Computed values

We ran r2SCAN+rVV10 on BaMgTe2 (Pnma) and found that its ⟨q_Bader⟩(Ba) is 1.42 e, its ⟨q_Bader⟩(Mg) is 1.62 e and its ⟨q_Bader⟩(Te) is -1.52 e.
We ran r2SCAN+rVV10 on C14H18I2N2P2 (#4) and found that its ⟨q_Bader⟩(C) is -0.02 e, its ⟨q_Bader⟩(H) is 0.06 e, its ⟨q_Bader⟩(P) is 1.58 e, its ⟨q_Bader⟩(N) is -1.60 e and its ⟨q_Bader⟩(I) is -0.34 e.
We ran r2SCAN on Ga8Ge (Fmmm) and found that its ⟨q_Bader⟩(Ga) is 0.03 e and its ⟨q_Bader⟩(Ge) is -0.22 e.
We ran r2SCAN on NiSr3C4 (#12) and found that its ⟨q_Bader⟩(Sr) is 1.40 e, its ⟨q_Bader⟩(Ni) is -0.31 e and its ⟨q_Bader⟩(C) is -0.97 e.
We ran r2SCAN on Li2ThP2 (P-3m1) and found that its ⟨q_Bader⟩(Li) is 0.87 e, its ⟨q_Bader⟩(Th) is 2.09 e and its ⟨q_Bader⟩(P) is -1.91 e.
When TlRhLa (#189) is calculated with r2SCAN, the ⟨q_Bader⟩(La) is 1.43 e, the ⟨q_Bader⟩(Rh) is -1.10 e and the ⟨q_Bader⟩(Tl) is -0.33 e.
When PtRhNi6 (#123) is calculated with r2SCAN, the ⟨q_Bader⟩(Ni) is 0.17 e, the ⟨q_Bader⟩(Rh) is -0.33 e and the ⟨q_Bader⟩(Pt) is -0.70 e.
When Pt2ZrHf (#38) is calculated with r2SCAN, the ⟨q_Bader⟩(Hf) is 1.84 e, the ⟨q_Bader⟩(Zr) is 1.80 e and the ⟨q_Bader⟩(Pt) is -1.82 e.
When C2H7IN6 (#33) is calculated with r2SCAN+rVV10, the ⟨q_Bader⟩(C) is 1.02 e, the ⟨q_Bader⟩(H) is 0.31 e, the ⟨q_Bader⟩(N) is -0.58 e and the ⟨q_Bader⟩(I) is -0.70 e.
We ran r2SCAN+rVV10 on NpBaRb2S4 (#10) and found that its ⟨q_Bader⟩(Rb) is 0.80 e, its ⟨q_Bader⟩(Ba) is 1.44 e, its ⟨q_Bader⟩(Np) is 2.07 e and its ⟨q_Bader⟩(S) is -1.28 e.
We ran r2SCAN on AuNb2Zr2 (#139) and found that its ⟨q_Bader⟩(Zr) is 1.13 e, its ⟨q_Bader⟩(Nb) is -0.33 e and its ⟨q_Bader⟩(Au) is -1.61 e.
When PtNiHf2 (#38) is calculated with r2SCAN, the ⟨q_Bader⟩(Hf) is 1.67 e, the ⟨q_Bader⟩(Ni) is -1.29 e and the ⟨q_Bader⟩(Pt) is -2.06 e.
We ran r2SCAN+rVV10 on Sc3SbTe2 (#71) and found that its ⟨q_Bader⟩(Sc) is 1.54 e, its ⟨q_Bader⟩(Sb) is -1.76 e and its ⟨q_Bader⟩(Te) is -1.43 e.
When AlNiLaN (#129) is calculated with r2SCAN, the ⟨q_Bader⟩(La) is 1.74 e, the ⟨q_Bader⟩(Ni) is -1.50 e, the ⟨q_Bader⟩(Al) is 1.80 e and the ⟨q_Bader⟩(N) is -2.04 e.
We ran r2SCAN on CdMgS2 (#160) and found that its ⟨q_Bader⟩(Mg) is 1.68 e, its ⟨q_Bader⟩(Cd) is 0.93 e and its ⟨q_Bader⟩(S) is -1.30 e.
When Cu2O5P (#58) is calculated with r2SCAN, the ⟨q_Bader⟩(Cu) is 1.35 e, the ⟨q_Bader⟩(P) is 3.87 e and the ⟨q_Bader⟩(O) is -1.31 e.
When URa2F8 (#12) is calculated with r2SCAN+U, the ⟨q_Bader⟩(Ra) is 1.77 e, the ⟨q_Bader⟩(U) is 2.90 e and the ⟨q_Bader⟩(F) is -0.81 e.
When PaNiLiSe3 (#11) is calculated with r2SCAN, the ⟨q_Bader⟩(Li) is 0.90 e, the ⟨q_Bader⟩(Ni) is 0.06 e, the ⟨q_Bader⟩(Pa) is 2.02 e and the ⟨q_Bader⟩(Se) is -0.99 e.
We ran r2SCAN+rVV10 on NaHgAlCl4 (P21/m) and found that its ⟨q_Bader⟩(Na) is 0.90 e, its ⟨q_Bader⟩(Hg) is 0.03 e, its ⟨q_Bader⟩(Al) is 2.46 e and its ⟨q_Bader⟩(Cl) is -0.84 e.
We ran r2SCAN+U on Cr2GaScO6 (#146) and found that its ⟨q_Bader⟩(Sc) is 2.09 e, its ⟨q_Bader⟩(Ga) is 1.99 e, its ⟨q_Bader⟩(Cr) is 1.87 e and its ⟨q_Bader⟩(O) is -1.30 e.
When V4WMn5 (P4/mmm) is calculated with r2SCAN, the ⟨q_Bader⟩(V) is 0.62 e, the ⟨q_Bader⟩(W) is -0.13 e and the ⟨q_Bader⟩(Mn) is -0.47 e.
We ran r2SCAN+rVV10 on TaK3Se4 (#62) and found that its ⟨q_Bader⟩(K) is 0.82 e, its ⟨q_Bader⟩(Ta) is 1.81 e and its ⟨q_Bader⟩(Se) is -1.07 e.
When Na3PaF8 (sodium octafluoroprotactinate(V)) (#221) is calculated with r2SCAN, the ⟨q_Bader⟩(Na) is 0.92 e, the ⟨q_Bader⟩(Pa) is 3.28 e and the ⟨q_Bader⟩(F) is -0.75 e.
We ran r2SCAN on RhNi2Mo (#25) and found that its ⟨q_Bader⟩(Mo) is 0.89 e, its ⟨q_Bader⟩(Ni) is -0.18 e and its ⟨q_Bader⟩(Rh) is -0.53 e.
When Pu3CeTl4O12 (#12) is calculated with r2SCAN+U, the ⟨q_Bader⟩(Tl) is 0.76 e, the ⟨q_Bader⟩(Ce) is 2.41 e, the ⟨q_Bader⟩(Pu) is 2.66 e and the ⟨q_Bader⟩(O) is -1.12 e.
When La3Pt2Si3 (Cmcm) is calculated with r2SCAN, the ⟨q_Bader⟩(La) is 1.57 e, the ⟨q_Bader⟩(Pt) is -1.58 e and the ⟨q_Bader⟩(Si) is -0.52 e.
When YCa (#166) is calculated with r2SCAN, the ⟨q_Bader⟩(Ca) is 0.80 e and the ⟨q_Bader⟩(Y) is -0.80 e.
When Cd2KIO6 (#146) is calculated with r2SCAN, the ⟨q_Bader⟩(K) is 0.85 e, the ⟨q_Bader⟩(Cd) is 1.36 e, the ⟨q_Bader⟩(I) is 3.59 e and the ⟨q_Bader⟩(O) is -1.19 e.
We ran r2SCAN+rVV10 on La3As2S (Immm) and found that its ⟨q_Bader⟩(La) is 1.65 e, its ⟨q_Bader⟩(As) is -1.74 e and its ⟨q_Bader⟩(S) is -1.47 e.
When SnGaInO5 (#10) is calculated with r2SCAN, the ⟨q_Bader⟩(In) is 2.00 e, the ⟨q_Bader⟩(Ga) is 1.95 e, the ⟨q_Bader⟩(Sn) is 2.60 e and the ⟨q_Bader⟩(O) is -1.31 e.
When Sc6AuS4 (#63) is calculated with r2SCAN, the ⟨q_Bader⟩(Au) is -2.52 e, the ⟨q_Bader⟩(Sc) is 1.52 e and the ⟨q_Bader⟩(S) is -1.65 e.
We ran r2SCAN on ReTlNaF6 (#163) and found that its ⟨q_Bader⟩(Na) is 0.91 e, its ⟨q_Bader⟩(Tl) is 0.94 e, its ⟨q_Bader⟩(Re) is 2.52 e and its ⟨q_Bader⟩(F) is -0.73 e.